DFT results

Task: estimate the r²SCAN+rVV10 result for Pb$_{2}$KBr$_{5}$ (101) (space group I4/mcm) (a half layer of Br termination above Br and Pb, from the bulk band edges).
Answer: CBM depth below vacuum 3.4 eV

Task: estimate the DFT-HSE06 result for the (011) surface of BaY2CuO5 (space group Pnma) (ending in Cu over 2 O, from the bulk band edges).
Answer: CBM depth below vacuum 1.9 eV

Q: What does DFT-r2SCAN give for CdCu$_{2}$GeSeS$_{3}$ (11-2) (space group Cm) (Se termination above Ge, from the bulk band edges)?
A: The CBM depth below vacuum is 4.5 eV.

Q: What does TASK give for the (110) surface of Pb2SSe (space group I41/amd) (4.2 Å film)?
A: The CBM depth below vacuum is 2.2 eV.

Task: estimate the HSE12s result for GaZnNO (010) (space group Pmc2$_{1}$) (5.6 Å thick layer).
Answer: CBM depth below vacuum 3.7 eV

Q: What does DFT-HSE06 give for CrCaP$_{2}$O$_{7}$ (101) (space group P-1) (2 O termination above Cr, from the bulk band edges)?
A: The CBM depth below vacuum is 1.8 eV.

Q: What does DFT-r2SCAN give for NbPrNaKO$_{5}$ (100) (space group P4/nmm) (2 O termination above KNaPrNbO, from the bulk band edges) (remark: 4f levels left out)?
A: The CBM depth below vacuum is 0.6 eV.

Task: estimate the DFT-r2SCAN result for CdMg$_{2}$O$_{3}$ (10-12) (space group P-3m1) (CdMg2O3 termination above CdMg2O3, from the bulk band edges).
Answer: CBM depth below vacuum 2.5 eV

Task: estimate the DFT-r2SCAN result for fergusonite gadolinium tantalate (010) (space group C2/c) (2 O termination above Gd, from the bulk band edges).
Answer: CBM depth below vacuum 3.1 eV

Task: estimate the optB86b-vdW result for TiSi$_{2}$C$_{3}$ (010) (space group Imm2) (9.6 Å thick layer).
Answer: CBM depth below vacuum 5.4 eV

Q: What does DFT-r2SCAN give for NbNaN$_{2}$ (10-11) (space group R-3m) (a half layer of Na termination above N, from the bulk band edges)?
A: The CBM depth below vacuum is 2.3 eV.